NaPb2Mn2V3O12 (I4_1/acd, No. 142), temperature: 300 / r2SCAN+U (remark: without scattering by spins) / lattice thermal conductivity along the most conductive direction at 300 K (BTE, r2SCAN+U): 0.94 W/m·K / average κL at 300 K without isotope scattering (r2SCAN+U, phonon BTE): 0.91 W/m·K / κph,a (300 K, r2SCAN+U BTE): 0.90 W/m·K / lattice thermal conductivity along the b axis at 300 K (BTE, r2SCAN+U): 0.90 W/m·K / lattice thermal conductivity along the c axis at 300 K (BTE, r2SCAN+U): 0.94 W/m·K